{"compound": "Pb6PdPtSr2", "space_group": "Amm2", "method": "GGA-PBEsol", "unit cell volume (Z = 2) [Å³]": 572.3, "volume per atom [Å³]": 28.62}
{"compound": "B2Nb4SeTi", "space_group": "P-6m2", "method": "r²SCAN", "unit cell volume [Å³]": 122.3, "number of atoms in the cell": 8}
{"compound": "Cu4Ni", "space_group": "I4/mmm", "method": "r²SCAN", "unit cell volume [Å³]": 112.3, "number of atoms in the cell": 10, "volume per atom [Å³]": 11.23}
{"compound": "CdPbSeTe", "space_group": "R3m", "method": "MACE-MPA-0 (machine-learned potential)", "unit cell volume (hexagonal axes, 12 atoms) [Å³]": 352.7}